r2SCAN run on tetragonal MgZrPd2Ag2In2 (space group #115) finished: energy above hull = 44 meV/atom, cohesive energy = 3.70 eV/atom, states at Fermi level = 0.33 per eV per atom, unenhanced Sommerfeld coefficient = 6.16 mJ/(mol K²), density = 8.83 g/cm³
r2SCAN run on MnPdTiSe4 (space group Cm) finished: vibrational entropy (50 K) = 32.9 J/(mol K), vibrational entropy (100 K) = 98.0 J/(mol K), vibrational entropy (200 K) = 197.4 J/(mol K), vibrational entropy (298 K) = 262.5 J/(mol K), vibrational entropy (600 K) = 381.5 J/(mol K), vibrational entropy (1000 K) = 469.7 J/(mol K)
r²SCAN+U run on monoclinic Y2CoPdO6 (space group #14) finished: isochoric heat capacity (50 K) = 25 J/(mol K), isochoric heat capacity (100 K) = 78 J/(mol K), isochoric heat capacity (200 K) = 157 J/(mol K), isochoric heat capacity (298 K) = 196 J/(mol K), isochoric heat capacity (600 K) = 234 J/(mol K), isochoric heat capacity (1000 K) = 244 J/(mol K)
PBEsol+DMFT run on monoclinic Ti4CoNi3 (space group #8) finished: electronic heat capacity coefficient γ = 18.304 mJ/(mol K²)